| Compound | Space group | System | Functional | Remark | Result |
|---|---|---|---|---|---|
| NbPdAs2 | Pnma, No. 62 | - | DFT (r2SCAN) | - | average partial charge on niobium by Bader partitioning 1.30 e; average partial charge on palladium by Bader partitioning -0.21 e; average partial charge on arsenic by Bader partitioning -0.55 e |
| V2GaC | P63/mmc | - | PET-OMat-S (machine-learned potential) | - | min. optical phonon freq. at Γ (imag. as negative) 101.0 cm-1 |
| La2Mg3Ge6 | Cmcm, No. 63 | - | DFT (r2SCAN) | - | La 5d electron count per atom (filled states) 2.2; mean energy of the filled lanthanum 5d states measured from the valence band edge -2.46 eV; La 4f electron count per atom (filled states) 0.2; mean energy of the filled lanthanum 4f states measured from the valence band edge -1.30 eV; Ge 4s electron count per atom (filled states) 1.4; mean energy of the filled germanium 4s states measured from the valence band edge -8.36 eV |
| CaLaNi6Pt2B2 | P6/mmm, No. 191 | - | DFT (r2SCAN) | - | Ca 3d PDOS at EF (states/eV/Ca atom) 0.18; La 5d PDOS at EF (states/eV/La atom) 0.26; La 4f PDOS at EF (states/eV/La atom) 0.027; Ni 3d PDOS at EF (states/eV/Ni atom) 0.32; Pt 5d PDOS at EF (states/eV/Pt atom) 0.34; B 2p PDOS at EF (states/eV/B atom) 0.20 |
| BiSc(BO3)2 | R-3 | O vacancy | r²SCAN with HSE06 band edges | further charges may be stable | trap level Et − Ev (2+/0) 3.23 eV; trap depth Ec − Et (2+/0) 1.90 eV |
| TbSF | P4/nmm, No. 129 | - | hybrid DFT (HSE06) | - | electronic part of the relative permittivity (εel) 5.15; refr. index 2.27; birefringence 0.278; below-gap reflectance 0.151; electronic polarizability volume 6.78 Å³ per formula unit |
| Ti2V2C3 | C2/m, No. 12 | - | DFT (r2SCAN) | - | absorption cross section per unit volume of a small sphere in water from 400 to 700 nm 13 μm²/μm³; absorption cross section per unit volume of a small sphere in water from 700 to 1350 nm 5.0 μm²/μm³ |
| Rh5Sn3 | Cmmm, No. 65 | Ga at the Sn position (Ga_Sn) (8-fold site), 1 of 12 replaced | MACE-MPA-0 (machine-learned potential) | - | energy of substitution -0.4 eV |